* rhombohedral NiFeO₃ (space group #146): r2SCAN+U shifted to the HSE06 gap refractive index at long wavelengths 3.11, electronic permittivity 9.65, refractive index at 589 nm 3.40, birefringence at long wavelengths 0.092, birefringence at 589 nm 0.352, onset of direct absorption at 1 per μm 1.67 eV
* 1T-zirconium(IV) sulfide: r2SCAN-L lattice constant a 3.682 Å, lattice constant c 6.055 Å [observed: a = 3.662, c = 5.813 Å (octahedral coordination)]
* monoclinic Ta₂Ru₃Pt₂ (space group #12): r2SCAN meta-GGA nearest neighbours (Ta–Ru) 2.60 Å, nearest neighbours (Ru–Pt) 2.75 Å
* orthorhombic HoGa (space group #63): r2SCAN meta-GGA electrons per atom (filled shells, Ho 5d) 1.9, band centre from the Fermi level (filled shells, Ho 5d) -1.67 eV, electrons per atom (filled shells, Ga 4s) 1.1, band centre from the Fermi level (filled shells, Ga 4s) -6.24 eV, electrons per atom (filled shells, Ga 4p) 2.4, band centre from the Fermi level (filled shells, Ga 4p) -1.90 eV
* monoclinic BaIrO3 (space group C2/m), (100) surface: r2SCAN meta-GGA surface energy 0.8 J/m2
* tetragonal Mg₂ZnN₂ (space group #139), nitrogen interstitial (Nᵢ), assuming phase equilibrium with the bulk decomposition products: r2SCAN with HSE06 band edges formation energy with Fermi level at valence band top (charge +1) 2.31 eV, formation energy with Fermi level at valence band top (charge 0) 3.04 eV, formation energy with Fermi level at valence band top (charge -3) 6.46 eV
* orthorhombic cobalt monophosphide (space group #62): r2SCAN meta-GGA largest atomic moment 0.31 μB, magnetisation 0.15 T, size of the spin polarisation at Fermi level 53 %, lead of parallel spins over the best other order 6.8 meV per magnetic atom
* cubic Pd₂AgZn (space group #225), 12 GPa: DFT (PBEsol) lowest optical phonon at the zone centre (negative if imaginary) 172.3 cm⁻¹
* orthorhombic VCoSi (space group #62), (101)-oriented surface: r2SCAN meta-GGA surface energy 2.7 J/m2
* orthorhombic Y₂BiRuO₈ (space group #65): r2SCAN meta-GGA electrons per atom (filled shells, Y 4d) 1.1, band centre from the valence band top (filled shells, Y 4d) -3.28 eV, electrons per atom (filled shells, Bi 6s) 1.2, band centre from the valence band top (filled shells, Bi 6s) -9.22 eV, electrons per atom (filled shells, Bi 6p) 1.1, band centre from the valence band top (filled shells, Bi 6p) -4.53 eV
* hexagonal TiTaWGeC₂ (space group #186): r2SCAN meta-GGA magnetic moment 0.0 μB/atom
* monoclinic Nb₂SnTe₆ (space group #12): rVV10 bulk modulus 34 GPa
* trigonal PaVI₆ (space group #162): r2SCAN+U+rVV10 band centre from the valence band top (filled shells, I 5p) -2.92 eV
* hexagonal La₂CuAl₃ (space group #194): r2SCAN meta-GGA bulk modulus 72 GPa
* trigonal MgZn₂P₂ (space group #164), electrons: r2SCAN+SOC (remark: The undoped crystal's own electrons and holes change the coefficient by 10 μV/K or more up to 10¹⁸ per cm³ at 900 K, and the second set's often at heavier doping and lower temperature too. Those values hang on the gap, and on giving electrons and holes the same relaxation time. r2SCAN usually makes a gap too narrow. HSE06 gives these bands a gap of 1.22 eV) highest power factor over relaxation time (300 K) 19 ×10¹⁰ W/(m K² s), highest power factor over relaxation time (600 K) 56 ×10¹⁰ W/(m K² s), highest power factor over relaxation time (900 K) 99 ×10¹⁰ W/(m K² s)
* cubic dysprosium antimonide (space group #221): r2SCAN+rVV10 (remark: elastically unstable) elastic constant (C11) 92.7 GPa, elastic constant (C12) 61.8 GPa, elastic constant (C44) -39.3 GPa
* orthorhombic ordered YSBr₀.₅I₀.₅ (space group #25), in the Sc₂S₂BrI lattice: HSE06+D3(BJ) lowest optical phonon at the zone centre (negative if imaginary) 29.40 cm⁻¹
* orthorhombic CaTi₄N₆ (space group #63): r2SCAN meta-GGA nearest neighbours (Ti–N) 1.87 Å, nearest neighbours (Ca–N) 2.34 Å
* rhombohedral Y₆SeO₁₂ (space group #148), holes: r2SCAN+SOC Seebeck coefficient at 300 K (doping 1e+18 per cm³) 763 μV/K, Seebeck coefficient at 300 K (doping 1e+19 per cm³) 564 μV/K, Seebeck coefficient at 300 K (doping 1e+20 per cm³) 367 μV/K, Seebeck coefficient at 300 K (doping 1e+21 per cm³) 174 μV/K
* triclinic ordered K₀.₅Na₀.₅NpBr₄ (space group #2): r2SCAN+rVV10 shifted to the HSE06 gap refractive index at long wavelengths 1.78, electronic permittivity 3.18, refractive index at 589 nm 1.83, birefringence at long wavelengths 0.105, birefringence at 589 nm 0.134, Abbe number 23
* rhombohedral ZnThN₂ (space group #166), temperature: 300: Boltzmann equation in the hybrid HSE06 mean lattice thermal conductivity at 300 K by the Boltzmann equation in HSE06 21.63 W/(m K), lattice thermal conductivity in its worst direction at 300 K by the Boltzmann equation in HSE06 20.95 W/(m K), ratio of the best direction's lattice thermal conductivity to the worst's at 300 K by the Boltzmann equation in HSE06 1.10, mean width of the phonons, as a share of their frequency, at 300 K by the Boltzmann equation in HSE06 1.68 %, share of the lattice thermal conductivity that is tunnelling between modes at 300 K by the Boltzmann equation in HSE06 0.55 %
* trigonal RbAu₃S₂ (space group #164): r2SCAN+rVV10 bulk modulus 20 GPa
* SrSnO₃/KₓNa₁₋ₓTaO₃ (x = 0.5) interface, strained to BaSn₀.₂₅Ti₀.₇₅O₃ (001): a dielectric-dependent hybrid+SOC hole barrier from the first layer into the second -0.535 eV, calculated first layer's gap 4.36 eV, calculated second layer's gap 3.78 eV
* MnGa4 (space group Im-3m), Mn 2p core level, reference: ferromagnetic MnP, in space group 62: r2SCAN meta-GGA binding energy from the Fermi level 638.71 eV, binding energy shift 0.01 eV, initial state part of the shift -0.21 eV, screening part of the shift 0.22 eV